First-principles data

BiP6 (space group C2/m) | MACE-MPA-0 (machine-learned potential) | cell volume V 286.3 Å³ | number of formula units Z 2
TaNbSb2 (space group Cm) | WC | unit-cell volume (16 atoms) 337.2 Å³ | volume per atom 21.07 Å³
CsH2N (space group P21/m) | DFT (PBEsol) | volume of the unit cell 136.4 Å³ | number of formula units Z 2
Rb4Mg2SnSi (space group Amm2) | DFT (r2SCAN) | unit cell volume 652.6 Å³ | number of formula units Z 2
WMoSSe3 (space group P3m1) | GFN1-xTB (tight binding) | volume of the unit cell 112.5 Å³ | number of atoms in the cell 6 | volume per atom 18.76 Å³
ScRhIr2B (space group P4/mmm) | DFT (r2SCAN) | unit cell volume 69.35 Å³ | number of formula units Z 1
Ca2SnAsS6O24 (space group R3) | r²SCANh | unit cell volume (hexagonal axes) 2944 Å³ | number of atoms in the cell 204
ScHfCu2Sn2 (space group P3m1) | DFT (r2SCAN) | unit cell volume (Z = 1) 112.3 Å³
LiAg2SbS4 (space group I-4) | hybrid DFT (HSE06) | volume of the unit cell 376.2 Å³ | number of formula units Z 2 | volume per atom 23.51 Å³
Fe3V2O8(AsO4) (space group Cmcm) | r²SCAN+U | unit cell volume 852.5 Å³ | number of formula units Z 4
TaSi5C5Sn (space group P3) | PET-OMat-S (machine-learned potential) | volume of the unit cell 148.4 Å³ | number of formula units Z 1
GaS2 (space group P-1) | PET-OMat-S+D3(BJ) (machine-learned potential) (remark: doubtful: it relaxed to a cell whose proportions differ from the given one's by over 8%) | unit cell volume 129.6 Å³ | number of atoms in the cell 6
Sn2GePb5 (space group P3m1) | DFT-LDA | unit cell volume (Z = 1) 283.7 Å³ | volume per atom 35.46 Å³
Ca3Mn2SbO9 (space group P-1) | r²SCAN+U | unit cell volume 675.0 Å³ | number of atoms in the cell 60
Sn6SiO8 (space group F-43m) | r²SCAN+rVV10 | cell volume (60 atoms) 1087 Å³
CoMnSe4 (space group P2/m) | r²SCAN+rVV10 | conventional cell volume (6 atoms) 115.5 Å³ | volume per atom 19.25 Å³